Compound & Symmetry & Functional & Result \\
\hline
Sc$_{3}$RhGa$_{3}$ & C2/m & DFT (r2SCAN) & E$_{hull}$ 44 meV atom⁻¹; cohesive energy (E$_{coh}$) 4.49 eV/atom; electronic DOS g(E$_{F}$) 0.45 per eV per atom; Sommerfeld parameter γ from the bare DOS at E$_{F}$ 7.42 mJ/(mol K²); volumetric mass density 5.64 g/cm^3 \\
LaIrP & P2$_{1}$3 & DFT (r2SCAN) & E$_{hull}$ 0.0 meV atom⁻¹; cohesive energy (E$_{coh}$) 6.17 eV/atom; electronic DOS g(E$_{F}$) 0.43 per eV per atom; Sommerfeld parameter γ from the bare DOS at E$_{F}$ 3.03 mJ/(mol K²); volumetric mass density 9.57 g/cm^3; DFT+SOC formation energy -1.350 eV/atom \\
CaPd6Ag6 & Immm & DFT (r2SCAN) & E$_{hull}$ 37 meV atom⁻¹; cohesive energy (E$_{coh}$) 3.57 eV/atom; electronic DOS g(E$_{F}$) 0.35 per eV per atom; Sommerfeld parameter γ from the bare DOS at E$_{F}$ 10.5 mJ/(mol K²); volumetric mass density 9.65 g/cm^3 \\
Mg$_{4}$PdAg & F$\bar{4}$3m & DFT (r2SCAN) & E$_{hull}$ 0.0 meV atom⁻¹; cohesive energy (E$_{coh}$) 2.65 eV/atom; electronic DOS g(E$_{F}$) 0.42 per eV per atom; Sommerfeld parameter γ from the bare DOS at E$_{F}$ 6.00 mJ/(mol K²); volumetric mass density 4.54 g/cm^3 \\
Ag4MgF7 & C2/m & DFT (r2SCAN) & E$_{hull}$ 46 meV atom⁻¹; cohesive energy (E$_{coh}$) 3.45 eV/atom; electronic DOS g(E$_{F}$) 0.37 per eV per atom; Sommerfeld parameter γ from the bare DOS at E$_{F}$ 10.4 mJ/(mol K²); volumetric mass density 6.17 g/cm^3 \\
Na$_{2}$Tl$_{3}$RuO$_{6}$ & C2/m & DFT (r2SCAN) & E$_{hull}$ 85 meV atom⁻¹; cohesive energy (E$_{coh}$) 3.73 eV/atom; electronic DOS g(E$_{F}$) 0.16 per eV per atom; Sommerfeld parameter γ from the bare DOS at E$_{F}$ 4.6 mJ/(mol K²); volumetric mass density 8.22 g/cm^3; DFT+SOC formation energy -1.054 eV/atom \\
Nb$_{2}$MoTe$_{2}$Se$_{4}$ & R3m & r2SCAN+rVV10 & E$_{hull}$ 7 meV atom⁻¹; cohesive energy (E$_{coh}$) 4.70 eV/atom; electronic DOS g(E$_{F}$) 0.37 per eV per atom; Sommerfeld parameter γ from the bare DOS at E$_{F}$ 7.83 mJ/(mol K²); volumetric mass density 6.70 g/cm^3; DFT+SOC formation energy -0.771 eV/atom \\
SrPt2CuSi2 & P-3m1 & DFT (r2SCAN) & E$_{hull}$ 46 meV atom⁻¹; cohesive energy (E$_{coh}$) 5.19 eV/atom; electronic DOS g(E$_{F}$) 0.31 per eV per atom; Sommerfeld parameter γ from the bare DOS at E$_{F}$ 4.44 mJ/(mol K²); volumetric mass density 9.10 g/cm^3; DFT+SOC formation energy -0.774 eV/atom \\